First-principles data

Q: What does HSE06 give for tetragonal CaGa2Se4 in P-42m?
A: The cell volume V is 204.4 Å³ and the number of atoms in the cell is 7.

Q: What does PBEsol give for monoclinic K4Sc3Ti2S10 in C2/m?
A: The cell volume V is 854.6 Å³, the number of atoms in the cell is 38 and the volume per atom is 22.49 Å³.

Task: estimate the Tersoff (force field) result for triclinic Si3Ge5 in P1.
Answer: cell volume V 159.4 Å³ and number of formula units Z 1

Q: What does rVV10 give for CrGe2F6 in P-1?
A: The cell volume V is 143.8 Å³ and the number of formula units Z is 1.

Task: estimate the SCAN+rVV10 result for trigonal MoPt2Se3Te3 in P3m1.
Answer: cell volume V 212.5 Å³ and number of atoms in the cell 9

Q: What does PET-OMat-S+D3(BJ) (machine-learned potential) give for orthorhombic C2HgN2O2 in Cmce?
A: The cell volume V (Z = 4) is 448.4 Å³.

Task: estimate the r2SCAN+rVV10 result for monoclinic PbMnF8 in C2/m.
Answer: cell volume V (20 atoms) 256.8 Å³

Q: What does r²SCAN give for tetragonal Mn3Al5 in I4/mmm?
A: The cell volume V is 225.4 Å³ and the number of atoms in the cell is 16.

Task: estimate the r²SCAN result for orthorhombic Zr3Al2Si in Fddd.
Answer: cell volume V 1845 Å³ and number of atoms in the cell 96

Task: estimate the r²SCAN result for rhombohedral La2Ir7 in R-3m.
Answer: cell volume V (hexagonal axes) 987.1 Å³, number of formula units Z 6 and volume per atom 18.28 Å³

Task: estimate the rev-vdW-DF2 result for monoclinic TiNbS6 in Pm.
Answer: cell volume V (Z = 1) 145.6 Å³

Q: What does PET-OMat-S (machine-learned potential) give for orthorhombic NbW3 in Cmmm?
A: The cell volume V (Z = 2) is 133.0 Å³ and the volume per atom is 16.62 Å³.

Task: estimate the LDA result for monoclinic ZrTiS4 in C2/m.
Answer: cell volume V (24 atoms) 482.1 Å³ and volume per atom 20.09 Å³

Task: estimate the PBEsol result for AuAgCl6 in P312.
Answer: cell volume V (8 atoms) 181.3 Å³

Q: What does r²SCAN give for tetragonal Fe5B2As in I4/mcm?
A: The cell volume V is 330.2 Å³ and the number of formula units Z is 4.

Task: estimate the MACE-MPA-0 (machine-learned potential) result for MoP in P63/mmc.
Answer: cell volume V (4 atoms) 56.77 Å³ and volume per atom 14.19 Å³

Q: What does r²SCAN give for monoclinic Ba3Ca3SeS5 in Cm?
A: The cell volume V (Z = 2) is 681.7 Å³.

Task: estimate the MACE-MPA-0 (machine-learned potential) result for Heusler NbCo2Al in Fm-3m.
Answer: cell volume V (Z = 4) 207.5 Å³

Task: estimate the PBEsol result for L10 NiFe.
Answer: cell volume V (2 atoms) 21.50 Å³

Q: What does HISS give for RbBrF2 in R-3m?
A: The cell volume V (hexagonal axes) is 329.3 Å³, the number of formula units Z is 3 and the volume per atom is 27.44 Å³.

Q: What does LDA give for CaGaSnH in P3m1?
A: The cell volume V (Z = 1) is 75.45 Å³ and the volume per atom is 18.86 Å³.

Task: estimate the rigid-ion Morse (force field) result for monoclinic MgCo5O6 in Cm.
Answer: cell volume V (Z = 2) 287.8 Å³ and volume per atom 11.99 Å³

Q: What does r2SCAN+U give for trigonal Ba3NiTa2O9 in P-3m1?
A: The cell volume V (15 atoms) is 204.0 Å³.

Task: estimate the optB88-vdW result for Rb2CuPo2 in Ibam.
Answer: cell volume V (20 atoms) 794.0 Å³